When cubic perovskite CsHgF3 is calculated with DFT (PBEsol), the calculated band gap is 0.50 eV.
We ran r2SCAN with spin–orbit coupling on electrons in Hg3Te2Cl2 [I213, no. 199] and found that its Seebeck coefficient at 300 K (doping 1e+18 per cm³) is -520 μV/K, its Seebeck coefficient at 300 K (doping 1e+19 per cm³) is -324 μV/K, its Seebeck coefficient at 300 K (doping 1e+20 per cm³) is -142 μV/K and its Seebeck coefficient at 300 K (doping 1e+21 per cm³) is -36 μV/K.
When HfPd7Sb2 [I4/mmm] is calculated with DFT (r2SCAN), the colour CIELAB (L*) is 82, the colour CIELAB (a*) is -2, the colour CIELAB (b*) is 0.00 and the colour CIELAB (C*) is 2.
When the (0001) surface of MgMnO3 [R-3] is calculated with r2SCAN+U, the adsorption energy of H2O on a metal or metalloid ion is -1.19 eV, the adsorption energy of NH3 on a metal or metalloid ion is -1.34 eV and the adsorption energy of H2O on a metal or metalloid ion less that of NH3 is 0.15 eV.
We ran DFT (r2SCAN) on AgPt2O6 [P-31m, no. 162] (remark: metallic, and in good metals electrons carry most of the heat) and found that its bulk over shear modulus is 3.88, its longitudinal sound speed is 4.20 km/s, its transverse sound speed is 1.84 km/s, its mean sound speed is 2.08 km/s, its Debye temperature is 272 K and its minimum lattice thermal conductivity is 0.85 W/(m K).
When TiTe(10-11) surface [P63/mmc, no. 194] (outermost layer a half-occupied layer of Ti, subsurface Te) is calculated with DFT (r2SCAN), the outer atoms move out from slab middle (Ti) is -0.93 Å.
When Na2InBiCl6 [R3, no. 146] is calculated with DFT (r2SCAN), the formation energy is -1.48 eV/atom.
We ran r2SCAN+rVV10 on gray Se(10-10) surface (outermost layer Se, subsurface Se and Se, from the bulk band edges) and found that its surface ionization energy is 5.26 eV. Experiment gives Se (P3121) a surface ionisation energy of 6 eV (photoemission threshold).
We ran DFT (PBEsol) on Chevrel-phase LaMo6Se8 and found that its density of states within about 0.4 eV of the Fermi level is 0.340 states/eV per atom.
We ran DFT (r2SCAN) on BaCaCu8P4 [C2/m, no. 12] and found that its formation energy is -0.44 eV/atom.
We ran HSE06 with spin–orbit coupling on electrons in Sr2Bi2O2S3 [C2/m, no. 12] and found that its Seebeck coefficient at 900 K (doping 1e+18 per cm³) is -673 μV/K, its Seebeck coefficient at 900 K (doping 1e+19 per cm³) is -475 μV/K, its Seebeck coefficient at 900 K (doping 1e+20 per cm³) is -278 μV/K and its Seebeck coefficient at 900 K (doping 1e+21 per cm³) is -92 μV/K.
When HfTa14Nb [Cmmm] is calculated with DFT (r2SCAN), the elastic constant (C44) is 52.6 GPa, the elastic constant (C55) is 66.0 GPa and the elastic constant (C66) is 72.6 GPa.
We ran DFT (PBEsol) on Sc5GeSe3S2 [Cm, no. 8] and found that its formation energy is -1.70 eV/atom.
When Ge substituting for Bi in CsLi2BiBr6 [R-3] (1 in 4) is calculated with DFT (PBEsol), the substitution energy is 1.31 eV.
When Ti3B [Cmcm] is calculated with DFT (r2SCAN), the volume is 14.2 Å³/atom.
When GdTaC2 [R-3m, no. 166] is calculated with DFT (r2SCAN) (remark: the magnetic order is undecided), the largest atomic moment is 6.92 μB, the magnetisation is 0.00 T, the size of the spin polarisation at Fermi level is 0.00 % and the lead of parallel spins over the best other order is -3 meV per magnetic atom.
We ran DFT (r2SCAN) on grandidierite (MgAl3SiO6(BO3)) and found that its energy above hull is 0.0 meV/atom, its cohesive energy is 6.40 eV/atom and its density is 2.93 g/cm³.
When C16H12N4O4Zn [C2/c, no. 15] is calculated with r2SCAN+rVV10, the hydrostatic bulk modulus is 18.6 GPa.
When Ti3Ir2O10 [Pmma, no. 51] is calculated with DFT (r2SCAN), the magnetic moment is 0.00 μB/atom.
We ran DFT (r2SCAN) on Y2RuIrGa4 [Amm2, no. 38] and found that its electrons per atom (filled shells, Ga 4s) is 1.1, its band centre from the Fermi level (filled shells, Ga 4s) is -6.79 eV, its electrons per atom (filled shells, Ga 4p) is 2.2 and its band centre from the Fermi level (filled shells, Ga 4p) is -3.04 eV.
We ran DFT (r2SCAN) on BaEu2PtO5 [P-4b2, no. 117] (temperature: 300 K) and found that its frequency below which heat is carried in 100 nm grains (50%) is 70 cm-1 and its frequency below which heat is carried in 100 nm grains (90%) is 275 cm-1.
We ran r2SCAN+U on Ni3Ti(PO4)4 [Pm] and found that its electrons per atom (filled shells, O 2p) is 5.0 and its band centre from the Fermi level (filled shells, O 2p) is -3.39 eV.
We ran r2SCAN+rVV10 and r2SCAN on CaAu2F12 [C2] and found that its strongest infrared line is 569 cm-1, its strongest infrared line's intensity is 530 km/mol, its total infrared intensity is 2465 km/mol and its highest polar longitudinal frequency is 677 cm-1.
When Ba2AgNi3F12 [C2/m, no. 12] is calculated with r2SCAN+U, the gap slope with pressure is -136 meV/GPa, the calculated gap slope with log volume is 6.36 eV, the log moment slope with log volume is 0.04 and the hydrostatic bulk modulus is 46.8 GPa.